Simulation summary

Q: What does DFT-PBEsol give for Co4Ir3 (R3m) (remark: another spin order may be lower)?
A: The total spin moment per formula unit is 6.65 μB.

Q: What does DFT-PBEsol give for GeNa3NiSr (P4/nmm)?
A: The total magnetic moment per formula unit is 0.00 μB.

Q: What does DFT-r2SCAN give for Li4Se4Si (I-42m)?
A: The total spin moment is 0.00 μB per formula unit.

Task: estimate the DFT-r2SCAN result for Hf3Pd5Ta (P4/nmm).
Answer: total magnetic moment 0.00 μB per formula unit

Task: estimate the DFT-PBE result for AgCoO2 (P4/mmm) (remark: not the ground state).
Answer: magnetic moment per formula unit 3.12 μB

Q: What does DFT-HSE06 give for Ag2CdVTe4 (I-42m) (remark: another spin order may be lower)?
A: The magnetic moment is 1.03 μB/formula unit.

Q: What does DFT-r2SCAN give for Ba2HgO6Pb (C2/m)?
A: The magnetic moment is 0.00 μB/formula unit.

Task: estimate the DFT-HSE06 result for Cs2F3H3Mn (Fmm2) (remark: another spin order may be lower).
Answer: net moment per formula unit 3.00 μB

Task: estimate the optB86b-vdW result for orthorhombic SSn (Pnma).
Answer: magnetic moment 0.00 μB/formula unit

Q: What does DFT-r2SCAN give for HLuSe (P-6m2)?
A: The net moment m per formula unit is 0.00 μ_B.

Q: What does DFT-r2SCAN give for AlP3Si (Pnma)?
A: The net magnetic moment is 0.00 μB/formula unit.

Task: estimate the DFT-r2SCAN result for IrRh3 (I4/mmm).
Answer: magnetic moment 0.00 μB per formula unit

Q: What does DFT-r2SCAN give for CeNi3Zn2 (P6/mmm) (remark: the magnetic order is undecided)?
A: The net magnetic moment is 0.00 μB per formula unit.

Q: What does DFT-PBE give for Fe3Mn3PSi2 (P-62m)?
A: The net moment m per formula unit is 12.74 μ_B.

Task: estimate the r2SCAN+rVV10 result for MnNa6Se4 (P6_3mc).
Answer: total spin moment 0.00 μB per formula unit

Task: estimate the r2SCANh result for HgZn4Si5As10 (P1).
Answer: net magnetic moment 0.00 μB per formula unit

Task: estimate the DFT-r2SCAN result for Rb3Li(BF4)4 (Pm).
Answer: magnetic moment 0.00 μB per formula unit

Q: What does DFT-r2SCAN give for LaDy5Al6O18 (Pmc21) (remark: 4f moments left out)?
A: The magnetic moment per formula unit is 0.00 μB.

Q: What does DFT-PBEsol give for Ti3CuZn2 (P4mm)?
A: The magnetic moment per formula unit is 0.33 μB.

Q: What does DFT-r2SCAN give for CoPd2Pt2 (I4/mmm)?
A: The total magnetic moment is 3.32 μB per formula unit.

Q: What does DFT-r2SCAN give for LaNi4P4Sr (P4/mmm)?
A: The net moment is 0.00 μB/formula unit.

Task: estimate the DFT-r2SCAN result for La5Si2C2 (Pbam).
Answer: magnetic moment 0.00 μB/formula unit

Q: What does DFT-HSE06 give for Ca3CdCu12O48Sn16 (Fm-3) (remark: the magnetic order is undecided)?
A: The magnetic moment is 12.0 μB per formula unit.

Q: What does r2SCANh give for AgS2Tm (I4_1md) (remark: 4f moments left out)?
A: The total magnetic moment per formula unit is 0.00 μB.